Computed values

r²SCAN gives TaW7 in #123 a cell volume of 129.0 Å³ and a number of atoms in the cell of 8.
r²SCAN gives Rb2K2BeAsP in R3m a unit-cell volume (hexagonal axes) of 744.9 Å³ and a number of atoms in the cell of 21.
SevenNet-l3i5 (machine-learned potential) gives Ca3MgO in Pm-3m a volume of the conventional unit cell (5 atoms) of 127.3 Å³.
r²SCAN predicts that LiCu2VS4 in P-42m has a unit cell volume (8 atoms) of 170.7 Å³ and a volume per atom of 21.34 Å³.
vdW-DF-cx gives 1T-NbS2 in P-3m1 a unit-cell volume of 55.65 Å³, a number of formula units Z of 1 and a volume per atom of 18.55 Å³.
GGA-PBEsol predicts that AgGaSe2 in Ibam has a unit cell volume of 365.0 Å³ and a number of atoms in the cell of 16.
r2SCAN+U gives Cr2TcAsO6 in P1 a volume of the conventional unit cell of 114.2 Å³, a number of atoms in the cell of 10 and a volume per atom of 11.42 Å³.
MACE-MPA-0+D3(BJ) (machine-learned potential) predicts that ZnCuSn2O6 in Cm (remark: doubtful: it relaxed to a cell whose proportions differ from the given one's by over 8%) has a cell volume V of 246.6 Å³ and a number of atoms in the cell of 20.
r²SCAN gives Sr2CrOsO6 in #225 a unit-cell volume (40 atoms) of 474.8 Å³.
SevenNet-l3i5 (machine-learned potential) gives SrRuNiO6 in #149 a volume of the unit cell (9 atoms) of 117.4 Å³ and a volume per atom of 13.04 Å³.
PET-OMat-S (machine-learned potential) predicts that KBiTi2O6 in #123 has a volume of the conventional unit cell (10 atoms) of 121.5 Å³ and a volume per atom of 12.15 Å³.
r²SCAN predicts that Pd5Si2F2 in P1 has a unit cell volume (72 atoms) of 1148 Å³ and a volume per atom of 15.94 Å³.